Formula; Symmetry; Method; Lower of the donor d fraction at the top of the valence band and the acceptor d fraction at the bottom of the conduction band [%]
tetragonal MnNbSbO6; P-421m, tetragonal; r2SCAN+U; 22